Q: What does r²SCAN give for ErMoO4Br (space group P-1)?
A: The unit-cell volume is 486.6 Å³ and the number of atoms in the cell is 28.

Q: What does PET-OMat-S (machine-learned potential) give for Al4SiN2S (space group Fmm2)?
A: The unit cell volume is 491.8 Å³ and the number of atoms in the cell is 32.

Q: What does LDA give for NiAg3 (space group Pmmm)?
A: The cell volume V is 58.90 Å³ and the number of atoms in the cell is 4.

Q: What does PET-OMat-S (machine-learned potential) give for Hf2InN (space group P63/mmc)?
A: The cell volume V is 135.6 Å³ and the number of atoms in the cell is 8.

Q: What does r²SCAN+SOC give for Ag2ZnSiS4 (space group I-42m)?
A: The volume of the unit cell is 332.0 Å³ and the number of formula units Z is 2.

Q: What does r²SCAN give for SrMgAuZn2 (space group Imm2)?
A: The unit-cell volume (10 atoms) is 219.7 Å³.

Task: estimate the MACE-MPA-0 (machine-learned potential) result for MgSnBr6 (space group R-3).
Answer: cell volume V (hexagonal axes) 727.4 Å³, number of formula units Z 3 and volume per atom 30.31 Å³

Q: What does r²SCAN+rVV10 give for Cs2PtSe2 (space group Immm)?
A: The cell volume V (10 atoms) is 315.1 Å³.

Q: What does LDA give for Y2SbSe (space group P4/mmm)?
A: The conventional cell volume is 101.6 Å³ and the number of formula units Z is 1.

Task: estimate the r²SCAN result for ordered Cs2Si0.5Ge0.5S3 (space group Cm).
Answer: unit cell volume 822.3 Å³, number of atoms in the cell 24 and volume per atom 34.26 Å³

Q: What does r²SCAN give for VGe2 (space group I4/mmm)?
A: The unit cell volume (Z = 2) is 86.85 Å³.

Q: What does TM give for VRuFe4 (space group F-43m) (remark: doubtful)?
A: The unit cell volume (24 atoms) is 281.2 Å³.

Q: What does HSE give for BeMg2ZnTe4 (space group P-42m)?
A: The unit cell volume (8 atoms) is 235.3 Å³.

Q: What does GGA-PBEsol give for Al2SiO5 (space group C2/c)?
A: The unit cell volume is 272.2 Å³ and the number of atoms in the cell is 32.

Q: What does GGA-PBE give for HoCo4Sn12 (space group Im-3)?
A: The unit-cell volume is 784.7 Å³, the number of formula units Z is 2 and the volume per atom is 23.08 Å³.

Task: estimate the r²SCAN result for Li4SnS4 (space group Pnma).
Answer: cell volume (36 atoms) 713.9 Å³

Q: What does r²SCAN give for CaSnF6 (space group R-3)?
A: The unit cell volume (hexagonal axes, 24 atoms) is 410.6 Å³.

Q: What does PET-MAD-S 1.6 (machine-learned potential) give for antiperovskite Sr3SnO (space group Pm-3m)?
A: The conventional cell volume is 136.9 Å³, the number of formula units Z is 1 and the volume per atom is 27.38 Å³.

Task: estimate the r²SCAN result for HfMn2 (space group R-3m).
Answer: unit-cell volume (hexagonal axes) 279.9 Å³, number of atoms in the cell 18 and volume per atom 15.55 Å³

Task: estimate the HSE result for LaNbO4 (space group I41/amd).
Answer: unit cell volume (Z = 4) 393.2 Å³

Task: estimate the r²SCAN result for Zr4Au3In (space group P4/mmm).
Answer: volume of the unit cell (8 atoms) 160.2 Å³

Q: What does r²SCAN give for Mg3Ti3CdC2 (space group R3m)?
A: The unit cell volume (hexagonal axes) is 436.3 Å³, the number of atoms in the cell is 27 and the volume per atom is 16.16 Å³.

Task: estimate the PET-OMat-S (machine-learned potential) result for RhZnSb (space group F-43m).
Answer: volume of the unit cell (12 atoms) 232.2 Å³

Q: What does r²SCAN give for Cu3SnP7 (space group P21/m)?
A: The unit cell volume (22 atoms) is 388.5 Å³.

Q: What does GGA-PBEsol give for Rb2MgAlGe2 (space group P-4m2)?
A: The cell volume V is 170.5 Å³ and the number of formula units Z is 1.

Q: What does AM05 give for rutile SnO2 (space group P42/mnm)?
A: The unit-cell volume (Z = 2) is 75.67 Å³.

Task: estimate the r²SCAN result for ZnGeN2 (space group P-62m).
Answer: unit-cell volume 164.6 Å³, number of formula units Z 3 and volume per atom 13.72 Å³

Task: estimate the r²SCAN result for V2SiO4 (space group Imma).
Answer: unit cell volume 1118 Å³, number of formula units Z 16 and volume per atom 9.980 Å³

Task: estimate the r²SCAN result for 6H-perovskite Ba3FeRu2O9.
Answer: unit cell volume 403.2 Å³ and number of formula units Z 2

Q: What does GGA-PBEsol give for Y4Au3Li (space group P4/mmm)?
A: The cell volume is 183.6 Å³, the number of atoms in the cell is 8 and the volume per atom is 22.94 Å³.

Q: What does SevenNet-l3i5 (machine-learned potential) give for NbTi3O8 (space group C222)?
A: The unit cell volume is 292.9 Å³ and the number of formula units Z is 2.

Task: estimate the MACE-MPA-0+D3(BJ) (machine-learned potential) result for natrite (Na2CO3).
Answer: volume of the conventional unit cell 278.8 Å³ and number of formula units Z 4